DFT results

crystal & space group & theory & result \\
\hline
Pd2PtRh & P63/mmc, No. 194 & r²SCAN & mean Bader charge (Rh) 0.08 e; mean Bader charge (Pd) 0.03 e; mean Bader charge (Pt) -0.14 e \\
Mg9Si5 & R-3c & r²SCAN & mean Bader charge (Mg) 1.55 e; mean Bader charge (Si) -2.79 e \\
Ni2ScZn4 & I4/mmm, No. 139 & r²SCAN & mean Bader charge (Sc) 1.55 e; mean Bader charge (Ni) -0.32 e; mean Bader charge (Zn) -0.23 e \\
AlCl4Tl & Pnma, No. 62 & r²SCAN+rVV10 & mean Bader charge (Tl) 0.82 e; mean Bader charge (Al) 2.46 e; mean Bader charge (Cl) -0.82 e \\